Computed values

NiRuGeSi (space group P4mm, tetragonal) by PBE -> unit cell volume (4 atoms) 51.48 Å³
BaCaCu8P4 (space group C2/m) by MACE-MPA-0 (machine-learned potential) -> unit cell volume 471.1 Å³, number of formula units Z 2
Pd$_{3}$YBa$_{4}$O$_{12}$ (space group R$\bar{3}$m, rhombohedral) by r²SCAN -> unit cell volume (hexagonal axes, Z = 3) 885.6 Å³
CdSnO$_{2}$ (space group P4/nmm, tetragonal) by rev-vdW-DF2 -> unit cell volume 131.6 Å³, number of atoms in the cell 8
SnLaAg (space group I4/mmm, tetragonal) by PBEsol -> unit cell volume 311.8 Å³, number of formula units Z 4, volume per atom 25.98 Å³
W$_{2}$MgO$_{7}$ (space group P2$_{1}$/m, monoclinic) by r2SCANh -> unit cell volume (Z = 2) 275.2 Å³
BiLiS$_{2}$ (space group R$\bar{3}$m, rhombohedral) by LDA -> unit cell volume (hexagonal axes) 241.9 Å³, number of atoms in the cell 12, volume per atom 20.16 Å³
VTi$_{2}$TeSe$_{4}$ (space group P$\bar{1}$, triclinic) by r2SCAN+rVV10 -> unit cell volume 698.9 Å³, number of atoms in the cell 32
Ba11Cd6Sb12 (space group C2/m) by r2SCAN+rVV10 -> unit cell volume 2094 Å³, number of atoms in the cell 58
In3GaP2Bi2 (space group Amm2) by r²SCAN -> unit cell volume 481.9 Å³, number of formula units Z 2
PbCdSn2Te4 (space group I4/mmm) by r2SCANh -> unit cell volume (Z = 2) 505.0 Å³
In2SbBi (space group P4mm) by optB88-vdW -> unit cell volume 125.4 Å³, number of formula units Z 1
CdIn2GeSb4 (space group I-42m) by PBEsol -> unit cell volume 524.8 Å³, number of atoms in the cell 16
K4CdP2 (space group R-3m) by SevenNet-l3i5 (machine-learned potential) -> unit cell volume (hexagonal axes, Z = 3) 769.2 Å³
Cu2Se (space group Pn-3m) by BLYP -> unit cell volume (Z = 2) 155.8 Å³
CdSc$_{2}$CSn (space group P4/mmm, tetragonal) by BEEF-vdW -> unit cell volume (5 atoms) 95.78 Å³
KMo2F6 (space group I-4m2) by r2SCAN+U -> unit cell volume 327.6 Å³, number of atoms in the cell 18
CuRh$_{3}$ (space group C2/m, monoclinic) by r²SCAN -> unit cell volume 106.2 Å³, number of atoms in the cell 8
Nb2GeB2 (space group P63/mmc) by r²SCAN -> unit cell volume 123.7 Å³, number of formula units Z 2
BaSrTi2N4 (space group I-4) by PET-OMat-S (machine-learned potential) -> unit cell volume 269.4 Å³, number of formula units Z 2, volume per atom 16.83 Å³
TiZrN$_{2}$ (space group P4/mmm, tetragonal) by PBE -> unit cell volume (4 atoms) 44.09 Å³, volume per atom 11.02 Å³
BiCdKBr$_{6}$ (space group P312, trigonal) by LDA -> unit cell volume (9 atoms) 294.6 Å³
LiSeSbS (space group Pm, monoclinic) by r²SCAN -> unit cell volume (4 atoms) 93.49 Å³
Au$_{2}$N$_{4}$TeSe (space group P1, triclinic) by HSE06+D3(BJ) -> unit cell volume 190.3 Å³, number of formula units Z 1